Calculated properties

PET-OMat-S+D3(BJ) (machine-learned potential) gives ScOCl in No. 129 (remark: doubtful: it relaxed to a cell whose proportions differ from the given one's by over 8%) a volume of the unit cell of 96.17 Å³ and a number of atoms in the cell of 6.
PBEsol gives GaAg2PdY4 in No. 166 a unit-cell volume (hexagonal axes, Z = 3) of 532.2 Å³ and a volume per atom of 22.17 Å³.
MACE-MPA-0 (machine-learned potential) gives HfSiO4 in Cmmm a cell volume V of 122.3 Å³, a number of formula units Z of 2 and a volume per atom of 10.19 Å³.
PBEsol gives ordered Si0.5Sn0.5 in No. 44 a cell volume V (12 atoms) of 321.3 Å³.
SevenNet-0 (machine-learned potential) predicts that Cd6S5Se in No. 156 has a cell volume V of 322.2 Å³ and a number of atoms in the cell of 12.
r2SCAN predicts that B2 YRh in Pm-3m has a cell volume of 39.92 Å³, a number of atoms in the cell of 2 and a volume per atom of 19.96 Å³.
HSE06+D3(BJ) gives PtHfSe2Te2 in No. 8 a cell volume V of 284.2 Å³ and a number of atoms in the cell of 12.
MACE-MPA-0 (machine-learned potential) predicts that SnHfO4 in No. 109 has a volume of the unit cell of 305.2 Å³ and a number of formula units Z of 4.
Stillinger-Weber (force field) gives CdHgZnS3 in P3m1 a conventional cell volume (Z = 2) of 277.1 Å³ and a volume per atom of 23.09 Å³.
r2SCAN gives Al4Si3 in No. 146 a cell volume V (hexagonal axes, 21 atoms) of 312.5 Å³.
SevenNet-l3i5 (machine-learned potential) predicts that AlCo2Mo in No. 225 has a cell volume (16 atoms) of 203.6 Å³ and a volume per atom of 12.72 Å³.
r²SCAN+rVV10 predicts that Sn2GaPtBa in No. 107 has a unit cell volume of 249.0 Å³ and a number of atoms in the cell of 10.
PBEsol predicts that MgCdCo2Ni2In2 in P-4m2 has a unit cell volume (8 atoms) of 114.2 Å³ and a volume per atom of 14.28 Å³.
r2SCAN gives Th3CmO8 in No. 166 a conventional cell volume (hexagonal axes, 36 atoms) of 515.5 Å³ and a volume per atom of 14.32 Å³.
r²SCAN+D3(BJ) gives TaBiO4 in No. 12 a cell volume (12 atoms) of 169.9 Å³.
HSE06+D3 predicts that SOCl2 in P21/c has a cell volume V of 395.8 Å³ and a number of formula units Z of 4.